First-principles data

SrPtTeO$_{6}$ (P312) was studied in DFT (PBEsol), where its unit-cell volume equals 127.3 Å³ and its number of atoms in the cell equals 9.
Na2Zn2GeSn (P-6m2) was studied in DFT (PBEsol), where its unit cell volume equals 123.1 Å³ and its number of formula units Z equals 1.
Within r2SCAN meta-GGA, 1T-zirconium(IV) sulfide is found to have a volume of the unit cell (3 atoms) of 71.97 Å³.
Within r2SCAN meta-GGA, FrAgSnF$_{6}$ (P312) is found to have a volume of the conventional unit cell of 202.1 Å³, a number of atoms in the cell of 9 and a volume per atom of 22.45 Å³.